Calculated properties

YCoGa (space group No. 62) was studied in r2SCAN meta-GGA, where its Curie Weiss temperature equals -323 K.
Within r²SCAN+U, Sr2MnWO6 (space group No. 14) is found to have a Curie Weiss temperature of -56 K. In the lab, Sr2MnWO6 (P21/c) shows a Curie-Weiss temperature of -71 K (double perovskite).
SrNbF6 (space group No. 5) was studied in r2SCAN meta-GGA, where its Curie Weiss temperature equals -0.13 K.
Within r2SCAN meta-GGA, Y2MgIrO6 (space group No. 146) is found to have a Curie Weiss temperature of -16 K.
BaPd4F12 (space group No. 229) was studied in r2SCAN meta-GGA, where its Curie Weiss temperature equals -270 K.
Al9CrO12(BO3)2 (space group No. 1) was studied in r²SCAN+U, where its Curie Weiss temperature equals -1.8 K.
Within r2SCAN meta-GGA, RaOsF6 (space group No. 166) is found to have a Curie Weiss temperature of -0.44 K.
KBaVF6 (space group P3m1) was studied in r²SCAN+U, where its Curie Weiss temperature equals -0.98 K.
Within r2SCAN meta-GGA, Ti2V11 (space group No. 166) is found to have a Curie Weiss temperature of 292 K.
Within r²SCAN+U+rVV10, rubidium manganese bromide (space group No. 185) is found to have a Curie Weiss temperature of -98 K.
K2AgCl2F2 (space group Cmce) was studied in r2SCAN meta-GGA, where its Curie Weiss temperature equals 76 K.
TlZnCrF6 (space group No. 149) was studied in r²SCAN+U, where its Curie Weiss temperature equals -0.77 K.
Ag2Cu(SeO3)2 (space group No. 12) was studied in r²SCAN+U+rVV10, where its Curie Weiss temperature equals 14 K.
Within r²SCAN+U+rVV10, MgV3I8 (space group No. 12) is found to have a Curie Weiss temperature of 6.0 K.
Within r²SCAN+rVV10, C15H13Br2MnN3 (space group No. 2) is found to have a Curie Weiss temperature of -28 K.
CaPd3F9 (space group No. 9) was studied in r2SCAN meta-GGA, where its Curie Weiss temperature equals -169 K.
MnTiV2O6 (space group P1) was studied in r2SCAN meta-GGA, where its Curie Weiss temperature equals -187 K.
Within r2SCAN meta-GGA, Sr2FeSbO6 (space group P21/c) is found to have a Curie Weiss temperature of -292 K.
Within r2SCAN meta-GGA, CaSnIrO6 (space group No. 163) is found to have a Curie Weiss temperature of -321 K.
Rb3Sc2CrS6 (space group No. 12) was studied in r2SCAN meta-GGA, where its Curie Weiss temperature equals 7.8 K.
GAB (space group No. 5) was studied in r2SCAN meta-GGA, where its Curie Weiss temperature equals 0.12 K.
Within r2SCAN meta-GGA, Y3Sc3IrSi2 (space group No. 189) is found to have a Curie Weiss temperature of 75 K.
Within r²SCAN+U+rVV10, KPbMnCl6 (space group No. 15) is found to have a Curie Weiss temperature of 2.0 K.
Gd(NH3)Br3 (space group No. 2) was studied in r²SCAN+rVV10, where its Curie Weiss temperature equals -4.0 K.